Computed values

GaB₅N₅Sb (space group P3m1) by rev-vdW-DF2 => unit cell volume 121.5 Å³, number of formula units Z 1
CoAgCu2Al6 (space group P3m1) by HSE03+SOC => volume of the conventional unit cell 150.0 Å³, number of formula units Z 1
MoPt₂Co (space group P4/mmm) by PBEsol => unit cell volume 55.73 Å³, number of atoms in the cell 4, volume per atom 13.93 Å³
In₂Al₃N₅ (space group R3m) by PET-OMat-S (machine-learned potential) => unit-cell volume (hexagonal axes) 381.1 Å³, number of formula units Z 3
Zr₂Ni₃ (space group Cmce) by r2SCAN+rVV10 => cell volume 300.8 Å³, number of formula units Z 4
ullmannite-type BiIrSe by r2SCAN+rVV10 => volume of the conventional unit cell 252.4 Å³, number of atoms in the cell 12
CaSc₂Au₃ (space group P4/mmm) by SCAN+rVV10 => unit cell volume 120.3 Å³, number of atoms in the cell 6, volume per atom 20.04 Å³
CoNiAl₂ (space group Amm2) by PBEsol => unit-cell volume (Z = 2) 96.46 Å³
PrCrO3 (space group Pm-3m) by PBEsol => unit cell volume (Z = 1) 54.73 Å³, volume per atom 10.95 Å³
Ca₂Co₂BSi (space group Immm) by LDA => cell volume V (Z = 2) 202.8 Å³
La₄Ga₃FeO₁₂ (space group P-1) by HSE06 => volume of the conventional unit cell (Z = 1) 237.9 Å³
LiMgAg₃ (space group P2₁/m) by r²SCAN => conventional cell volume (10 atoms) 170.5 Å³, volume per atom 17.05 Å³